Computed values

| Formula | Symmetry | Case | Method | Remark | Result | measured |
|---|---|---|---|---|---|---|
| Sc4C2SbS | P-6m2 | - | r²SCAN | - | reflectivity for light of wavelength 450 nm 42 %; reflectivity for light of wavelength 550 nm 42 %; reflectivity for light of wavelength 633 nm 41 %; reflectivity for light of wavelength 650 nm 42 % | - |
| CdZn3S4 | P-4m2 | - | HSE06 | without LO-TO splitting | highest Γ-point phonon frequency 327 cm^-1 | - |
| MgCd3Te4 | Pmm2 | +3.6% shear, axes [001] and [010] | r²SCAN | - | lowest zone-center optical phonon frequency (negative if imaginary) 33.83 cm^-1 | - |
| MoCo5 | P-62m | - | r²SCAN | - | cell volume per atom 11.3 Å³/atom | - |
| Ge | - | Ga(Ge) | r2SCAN with HSE06 band edges | - | charge-state transition level (0/−) referenced to the VBM 0.01 eV; charge-state transition level (0/−) under the CBM 0.75 eV | Ge (Fd-3m): defect level above the valence band 0.011 eV (for Ga, shallow acceptor), defect level above the valence band 10.8 meV (for Ga, acceptor, ground state) |
| Tl2TbDySe4 | P2/m | - | r2SCAN+rVV10 | 4f levels left out | energy above hull (E_hull) 0.0 meV/atom; crystallographic density Dx 7.62 g cm⁻³; E_form (SOC) -1.574 eV/atom | - |
| Al2B2P3As | P3m1 | (11-20)-oriented surface, 3.5 Å thick film | HSE06 | - | surface energy σ 0.35 J/m^2 | - |
| SrTiO3 | P2_1/m | 600 K | r²SCAN | - | a-axis lattice thermal conductivity of a single 100 nm grain 1.9 W/m·K; grain-interior phonon thermal conductivity parallel to b at 100 nm grain size 3.3 W/m·K; lattice contribution to the thermal conductivity along c within one grain of size 100 nm 1.5 W/m·K | - |